First-principles data

PBE predicts that HfGe2TiO8 in C222, no. 21 has a mean atomic volume of 12.0 Å³/atom.